[DFT (r2SCAN)] TaMo3B2C2 in Amm2: total DOS at the Fermi energy calculated with SOC = 0.25 per eV per atom
[DFT (r2SCAN)] Mg2Ir5B2P in P4/mbm: total DOS at the Fermi energy calculated with SOC = 0.26 per eV per atom, SOC-corrected cohesive energy = 5.62 eV atom⁻¹
[DFT (r2SCAN)] RhGaSb in F-43m: total DOS at the Fermi energy calculated with SOC = 0.36 per eV per atom
[DFT (r2SCAN)] Ti6InSb2 in P-62m: total DOS at the Fermi energy calculated with SOC = 0.48 per eV per atom